Calculated properties

HSE06 + spin-orbit coupling gives holes in NbOF3 (Cmcm) a Seebeck coefficient at 300 K (doping 1e+18 per cm³) of 651 μV/K, a Seebeck coefficient at 300 K (doping 1e+19 per cm³) of 453 μV/K, a Seebeck coefficient at 300 K (doping 1e+20 per cm³) of 260 μV/K and a Seebeck coefficient at 300 K (doping 1e+21 per cm³) of 89 μV/K.
HSE06 + spin-orbit coupling gives hole carriers in MgHg2CdS4 (I-42m) a Seebeck coefficient at 900 K (doping 1e+18 per cm³) of 746 μV/K, a Seebeck coefficient at 900 K (doping 1e+19 per cm³) of 547 μV/K, a Seebeck coefficient at 900 K (doping 1e+20 per cm³) of 351 μV/K and a Seebeck coefficient at 900 K (doping 1e+21 per cm³) of 168 μV/K.
r²SCAN gives YNiRhB2C (I-4m2) a bulk modulus of 209 GPa.
HSE06 + spin-orbit coupling gives electrons in ZnBe2Se3 (Cc) a Seebeck coefficient at 900 K (doping 1e+18 per cm³) of -606 μV/K, a Seebeck coefficient at 900 K (doping 1e+19 per cm³) of -410 μV/K, a Seebeck coefficient at 900 K (doping 1e+20 per cm³) of -225 μV/K and a Seebeck coefficient at 900 K (doping 1e+21 per cm³) of -80 μV/K.
r2SCAN + spin-orbit coupling gives conduction-band electrons in Ga7Te10 (R32) (remark: The undoped crystal's own electrons and holes change the coefficient by 10 μV/K or more up to 10¹⁸ per cm³ at 900 K, and the second set's often at heavier doping and lower temperature too. Those values hang on the gap, and on giving electrons and holes the same relaxation time. r2SCAN usually makes a gap too narrow. In the DFT code and without spin-orbit coupling, HSE06 gives these bands a gap of 1.58 eV) a highest power factor over relaxation time (300 K) of 12 ×10¹⁰ W/(m K² s), a highest power factor over relaxation time (600 K) of 19 ×10¹⁰ W/(m K² s) and a highest power factor over relaxation time (900 K) of 21 ×10¹⁰ W/(m K² s).
PBEsol predicts that MgZnSn2Sb4 (I-4) ((3+3) SL) has a volume of 32.7 Å³/atom.
mBEEF predicts that MoVSe4 (P-6m2) (remark: doubtful: it includes the strain energy of another functional's geometry) has a formation energy of -0.66 eV/atom.
PBEsol predicts that Ti3Zn2Ga (P4/mmm) (+1.5% equibiaxial strain in (001)) (remark: without LO-TO splitting) has a highest zone-center phonon frequency of 260 cm-1.